First-principles data

## AgBe7Cd32Te40 in I-4, #82
r²SCAN+rVV10 results
volume of the conventional unit cell (160 atoms): 5109 Å³
volume per atom: 31.93 Å³

## Co11Ge5Mn4 in R-3m, #166
DFT-r2SCAN results
unit cell volume (hexagonal axes, Z = 3): 691.8 Å³

## Co15Ga2Nd2 in R-3m, #166
DFT-r2SCAN results
unit cell volume (hexagonal axes): 753.0 Å³
number of atoms in the cell: 57

## CrS2 in Fmm2, #42
DFT (LDA) results
unit cell volume: 182.3 Å³
number of formula units Z: 4

## Ga3Zr in Pm-3m, #221
DFT-r2SCAN results
cell volume (4 atoms): 68.40 Å³

## HfTi3O8 in P-4m2
PET-MAD-S 1.6 (machine-learned potential) results
unit-cell volume: 144.3 Å³
number of atoms in the cell: 12
volume per atom: 12.02 Å³

## foordite Nb2O6Sn
DFT-PBEsol results
volume of the unit cell: 463.8 Å³
number of atoms in the cell: 36
volume per atom: 12.88 Å³

## Au3Bi2KRb2 in R-3m, #166
HSE12s results
conventional cell volume (hexagonal axes): 834.5 Å³
number of formula units Z: 3
volume per atom: 34.77 Å³

## Be3HgS4 in P-43m, #215
DFT-PBEsol results
unit cell volume (8 atoms): 134.4 Å³
volume per atom: 16.79 Å³

## Cd4S3Se in I4/mmm, #139
DFT-HSE06 results
conventional cell volume: 335.3 Å³
number of formula units Z: 2

## C3N3NbRuTi4 in Pm, #6
LAK results
volume of the conventional unit cell (12 atoms): 125.3 Å³
volume per atom: 10.44 Å³

## FeNaO4Se in Pbca, #61
r²SCAN+U+rVV10 results
conventional cell volume (Z = 8): 711.2 Å³

## CsI8In2Tl in R-3, #148
r²SCAN+rVV10 results
volume of the conventional unit cell (hexagonal axes, 36 atoms): 1652 Å³

## CsSrAcBr6 in P-31c
r²SCAN+rVV10 results
unit cell volume: 797.0 Å³
number of formula units Z: 2

## Zr3TaSn2 in P-3m1
DFT-r2SCAN results
volume of the unit cell: 127.6 Å³
number of atoms in the cell: 6

## CsF2O2P in Pnma, #62
PBE0 results
cell volume: 498.2 Å³
number of atoms in the cell: 24

## AgGaMg2S3Se in Cm, #8
DFT-HSE06 results
cell volume (Z = 2): 367.8 Å³

## PSeTi in Immm, #71
DFT-r2SCAN results
unit-cell volume: 199.8 Å³
number of atoms in the cell: 12

## Cl12Cs4GaNb in R-3m, #166
DFT-PBEsol results
volume of the unit cell (hexagonal axes, 54 atoms): 1636 Å³

## AlB2N3 in I-4m2
DFT-PBEsol results
cell volume V: 87.35 Å³
number of formula units Z: 2

## AcGa in Cmcm, #63
DFT-r2SCAN results
cell volume V (8 atoms): 248.2 Å³

## C54 TiGe2 in Fddd
MS-PBEl results
unit cell volume (Z = 8): 379.6 Å³

## Au2GeLi in Fm-3m, #225
DFT-r2SCAN results
volume of the conventional unit cell: 261.6 Å³
number of atoms in the cell: 16

## Be4Se3S in P-43m
DFT-PBE results
conventional cell volume (8 atoms): 133.1 Å³

## Bi2CaHg2Na2 in R-3m, #166
DFT-HSE06 results
cell volume (hexagonal axes): 636.6 Å³
number of formula units Z: 3
volume per atom: 30.31 Å³

## Ge2PbS3 in P-3m1, #164
PET-OMAD-S (machine-learned potential) results
unit cell volume: 126.2 Å³
number of formula units Z: 1

## RhPb in P6/mmm
AM05 results
cell volume (6 atoms): 123.2 Å³
volume per atom: 20.54 Å³

## LaLuP2 in R-3m, #166
DFT-r2SCAN results
conventional cell volume (hexagonal axes, Z = 3): 292.5 Å³

## AlNSc3 in P63/mmc, #194
MACE-MPA-0 (machine-learned potential) results
cell volume (Z = 2): 179.3 Å³
volume per atom: 17.93 Å³

## CsTe3YZn in Cmcm, #63
DFT-r2SCAN results
unit cell volume: 886.3 Å³
number of formula units Z: 4

## CdHg2MgSe4 in Pmm2, #25
r²SCAN+D3(BJ) results
unit cell volume: 224.7 Å³
number of atoms in the cell: 8

## Al5Cd2 in I4/mmm, #139
DFT-PBEsol results
cell volume (Z = 2): 250.7 Å³